NiPa₄O₁₀ [P1̄] by r²SCAN+U -> magnetization M 0.00 μB/atom